Simulation summary

[r2SCAN meta-GGA] InIrMgZr (space group F-43m, #216): volume of the conventional unit cell = 287.1 Å³, number of atoms in the cell = 16
[DFT (PBEsol)] B20 MnSi: volume of the conventional unit cell (8 atoms) = 89.33 Å³, volume per atom = 11.17 Å³
[DFT (PBEsol)] HgTe6Zn5 (space group C222, #21): volume of the conventional unit cell (24 atoms) = 693.5 Å³, volume per atom = 28.90 Å³
[rVV10] NbPt3S8 (space group P-3m1, #164): volume of the conventional unit cell (12 atoms) = 239.9 Å³
[PBE+D3(BJ)] Sb3ScSe2Te4 (space group R3m, #160): volume of the conventional unit cell (hexagonal axes, Z = 3) = 874.0 Å³
[DFT (PBEsol)] Co2FeNi (space group I-4m2, #119): volume of the conventional unit cell = 84.55 Å³, number of formula units Z = 2, volume per atom = 10.57 Å³
[AM05] BiCs2ScTe4 (space group P2/m, #10): volume of the conventional unit cell = 302.8 Å³, number of formula units Z = 1, volume per atom = 37.85 Å³
[r²SCAN+rVV10] F4MoO4U (space group P321, #150): volume of the conventional unit cell = 504.3 Å³, number of formula units Z = 3
[rev-vdW-DF2] ReS4Se2Ta2 (space group P3m1, #156): volume of the conventional unit cell = 180.4 Å³, number of atoms in the cell = 9
[r²SCAN+D3(BJ)-ATM] Ag2GaSr (space group R-3m, #166): volume of the conventional unit cell (hexagonal axes, 12 atoms) = 287.6 Å³, volume per atom = 23.96 Å³
[DFT (PBEsol)] Hf3P4V (space group P3m1, #156): volume of the conventional unit cell = 131.7 Å³, number of atoms in the cell = 8
[r2SCAN meta-GGA] Ca2Ir2Zn (space group Immm, #71): volume of the conventional unit cell = 204.2 Å³, number of atoms in the cell = 10, volume per atom = 20.42 Å³